With r²SCAN, we obtain for InOsO4 (space group Pnc2) a conventional cell volume of 140.4 Å³ and a number of formula units Z of 2.
With MACE-MPA-0 (machine-learned potential), we obtain for CdIn7 (space group Fm-3m, #225) a conventional cell volume (32 atoms) of 853.1 Å³.
With PBEsol, we obtain for PbSbO3 (space group Fm-3m, #225) a conventional cell volume (Z = 8) of 583.6 Å³.
Calculations on ZnAsSe2S (space group P-1) with r2SCAN+D3(BJ) yield a conventional cell volume of 226.5 Å³ and a number of formula units Z of 2.
With PBE, we obtain for Si5Ge3 (space group P1, #1) a conventional cell volume of 156.8 Å³ and a number of formula units Z of 1.
With PBEsol, we obtain for Sc2RuIn (space group P4/mmm, #123) a conventional cell volume (4 atoms) of 75.30 Å³.
Calculations on Th6Au3Sn (space group P63mc, #186) with r²SCAN yield a conventional cell volume of 570.8 Å³ and a number of atoms in the cell of 20.
With r²SCAN, we obtain for Ti2Sn3O10 (space group Pca21, #29) a conventional cell volume of 685.2 Å³, a number of formula units Z of 4 and a volume per atom of 11.42 Å³.
Calculations on antifluorite Li2Te with PET-OMat-S (machine-learned potential) yield a conventional cell volume (Z = 4) of 276.1 Å³.
With PET-OMAD-S (machine-learned potential), we obtain for ScNbCS (space group R3m, #160) a conventional cell volume (hexagonal axes, 12 atoms) of 166.4 Å³.
With HSE06, we obtain for Zn2(NH2)F3 (space group Cm, #8) a conventional cell volume of 201.6 Å³, a number of formula units Z of 2 and a volume per atom of 12.60 Å³.
Calculations on Ba2Cu2STe2 (space group C2/m, #12) with r²SCAN yield a conventional cell volume (Z = 2) of 388.8 Å³.
With rVV10, we obtain for Ni3Si (space group Pm-3m, #221) a conventional cell volume of 43.76 Å³, a number of formula units Z of 1 and a volume per atom of 10.94 Å³.
Calculations on SrNi2Ge2 (space group I4/mmm, #139) with r²SCAN yield a conventional cell volume (Z = 2) of 178.1 Å³ and a volume per atom of 17.81 Å³.
Calculations on Zr5TaRu8Ga2 (space group P2/m, #10) with HSE06 yield a conventional cell volume of 255.8 Å³, a number of atoms in the cell of 16 and a volume per atom of 15.99 Å³.
With PBEsol+D3, we obtain for ordered GaAs0.25P0.75 (space group P-43m, #215) a conventional cell volume (8 atoms) of 165.8 Å³.